DFT results

Calculations on Cs3Rb5Se4 (space group Pm, #6) with HISS+SOC yield a unit-cell volume (12 atoms) of 500.3 Å³.
Calculations on TlCu3O2 (space group P2, #3) with HSE06 yield a unit-cell volume of 199.5 Å³, a number of atoms in the cell of 12 and a volume per atom of 16.62 Å³.
Calculations on FeCo2Au4 (space group R-3m, #166) with GGA-PBEsol yield a unit-cell volume (hexagonal axes, Z = 3) of 307.7 Å³.
Calculations on TiPdCuIn (space group F-43m, #216) with AM05 yield a unit-cell volume of 247.6 Å³ and a number of atoms in the cell of 16.
Calculations on Pb4Fe3ScO4(BO3)4 (space group P-1, #2) with r2SCAN+U+rVV10 yield a unit-cell volume (Z = 1) of 354.2 Å³.
With r²SCAN, we obtain for Mn24Ni5 (space group C2, #5) a unit-cell volume of 775.5 Å³ and a number of atoms in the cell of 58.
With BEEF-vdW, we obtain for Mg3AuZn2 (space group P4/mmm, #123) a unit-cell volume (6 atoms) of 110.6 Å³.
With r2SCAN+rVV10, we obtain for InGaS3 (space group P3m1) a unit-cell volume of 109.8 Å³ and a number of atoms in the cell of 5.
Calculations on YAu2 (space group I4/mmm, #139) with rVV10 yield a unit-cell volume of 130.5 Å³, a number of atoms in the cell of 6 and a volume per atom of 21.75 Å³.
With r²SCAN, we obtain for Ba2CePuO6 (space group Fm-3m, #225) a unit-cell volume (Z = 4) of 687.8 Å³.
Calculations on Mg3PdAl3Ge2 (space group P-62m, #189) with GGA-PBEsol yield a unit-cell volume (Z = 1) of 157.2 Å³.
Calculations on Y4Hf3ZrP4 (space group C2/m, #12) with GGA-PBEsol yield a unit-cell volume of 479.1 Å³, a number of formula units Z of 2 and a volume per atom of 19.96 Å³.
Calculations on WMo2C3 (space group P-6m2, #187) with r²SCAN yield a unit-cell volume (6 atoms) of 62.22 Å³.
With r2SCAN+rVV10, we obtain for CoNb2Se6 (space group C2/m, #12) a unit-cell volume of 389.3 Å³ and a number of atoms in the cell of 18.
With vdW-DF, we obtain for Be (space group P6_3/mmc, #194) a unit-cell volume of 15.85 Å³ and a number of atoms in the cell of 2.
Calculations on LaScO3 (space group P3m1) with MACE-MPA-0 (machine-learned potential) yield a unit-cell volume (Z = 1) of 71.29 Å³.
Calculations on Al4AsP3 (space group P-43m) with PET-OMat-S+D3(BJ) (machine-learned potential) yield a unit-cell volume (8 atoms) of 166.8 Å³ and a volume per atom of 20.85 Å³.
With BEEF-vdW, we obtain for Cu3Sn (space group Pmmn) a unit-cell volume (Z = 2) of 120.2 Å³.
Calculations on Fe3Co3Ni2 (space group Pmmm, #47) with GGA-PBEsol yield a unit-cell volume (Z = 1) of 85.31 Å³.
With r²SCAN, we obtain for TaNbO4 (space group I4_1md, #109) a unit-cell volume of 283.4 Å³ and a number of formula units Z of 4.
Calculations on CaY3MgInSe8 (space group Pmn2_1, #31) with r2SCAN+rVV10 yield a unit-cell volume (Z = 2) of 799.1 Å³.
With GGA-PBEsol, we obtain for Ag5Cu2 (space group C2/m, #12) a unit-cell volume of 212.3 Å³ and a number of formula units Z of 2.
With r²SCAN, we obtain for Lu3NiGa2In3 (space group P-62m) a unit-cell volume (Z = 1) of 184.5 Å³ and a volume per atom of 20.50 Å³.
With MACE-MPA-0 (machine-learned potential), we obtain for Rh2ZnB2 (space group I4/mmm, #139) (remark: doubtful: it relaxed to a cell whose proportions differ from the given one's by over 8%) a unit-cell volume of 112.4 Å³ and a number of formula units Z of 2.